Simulation summary

Ca₃CdS₄ (Pmmm)
functional: GW (G0W0@r²SCAN)
onset of strong absorption (10 per μm): 4.580 eV
reflectance at 589 nm: 15.25 %
refractive index at 589 nm: 2.281
extinction coefficient at 589 nm: 0.000
refractive index at 193 nm: 2.702
extinction coefficient at 193 nm: 0.966

LiTaO₃(112̄0) (R3c) covered by Gd₂O₃(110) (Ia3̄)
functional: r²SCAN+rVV10 with HSE06 band edges
remark: 4f levels left out
valence offset (film less substrate): 0.44 eV
conduction offset (film less substrate): 0.59 eV

GeSb₂Te₄ (Pbam), mobile holes (h⁺)
functional: HSE06 + spin-orbit coupling
Seebeck coefficient at 900 K (doping 1e+18 per cm³): -34 μV/K
Seebeck coefficient at 900 K (doping 1e+19 per cm³): 74 μV/K
Seebeck coefficient at 900 K (doping 1e+20 per cm³): 255 μV/K
Seebeck coefficient at 900 K (doping 1e+21 per cm³): 98 μV/K

FeIn₂S₄ (I4̄)
functional: GGA-PBEsol
lattice constant a: 5.445 Å
lattice constant c: 11.00 Å
density: 4.212 g/cm³
mean distance to the nearest neighbour: 2.339 Å
expt.: FeIn2S4 (indite, Fd-3m): density = 4.67 g/cm³ (calculated from X-ray cell)

Fe₃Ir (Immm)
functional: r²SCAN
absorption of a small sphere in water (400 to 700 nm): 13 μm²/μm³
absorption of a small sphere in water (700 to 1350 nm): 4.8 μm²/μm³

Ti₄SiC₂ (Cmcm)
functional: r²SCAN
elastic constant (C44): 119 GPa
elastic constant (C55): 154 GPa
elastic constant (C66): 175 GPa

Hg2TiSe2S2 (Fmm2)
functional: HSE
calculated band gap: 1.52 eV

Hf₂Ir₅Ga (Pbam)
functional: r²SCAN
field gradient Vzz (Ga): -4.47 ×10²¹ V/m²
field gradient's asymmetry (Ga): 0.70

NbHf₂Te₃SSe₂ (Cm)
functional: optPBE-vdW
density of states within about 0.2 eV of the Fermi level: 0.469 states/eV per atom

Lu2(CN2)3 (R-3c), holes
functional: HSE06 + spin-orbit coupling
Seebeck coefficient at 600 K (doping 1e+18 per cm³): 805 μV/K
Seebeck coefficient at 600 K (doping 1e+19 per cm³): 607 μV/K
Seebeck coefficient at 600 K (doping 1e+20 per cm³): 409 μV/K
Seebeck coefficient at 600 K (doping 1e+21 per cm³): 212 μV/K

C (Fd-3m), P on C's site next to interstitial C
functional: HSE
remark: the host may rearrange around P_C–C_i(-1)
binding energy (positive if they attract) (P_C(0) + C_i(-1) → P_C–C_i(-1)): 5.80 eV

junction between Ge and Si₀.₃₇₅Ge₀.₆₂₅ grown on Si₀.₉₃₇₅Ge₀.₀₆₂₅(001)
functional: HSE06 + spin-orbit coupling
electron barrier from the first layer into the second: -0.168 eV
hole barrier from the first layer into the second: 0.404 eV
calculated first layer's gap: 0.486 eV
calculated second layer's gap: 0.722 eV